DFT results

Calculations on Al₄Ga₄Mn₄Y in I4/mmm with r2SCAN meta-GGA yield a net magnetic moment per formula unit of 11.03 μB.
Calculations on dilithium telluride (Li₂Te) in P6₃/mmc with r2SCAN+rVV10 yield a net magnetic moment per formula unit of 0.00 μB.
Calculations on famatinite Cu₃SbS₄ in I-42m with r2SCAN meta-GGA yield a net magnetic moment per formula unit of 0.00 μB.
With PBE+U, we obtain for CoTl₂Na₃O₄ in Pmn2₁ (remark: another spin order may be lower) a net magnetic moment per formula unit of 4.0 μB.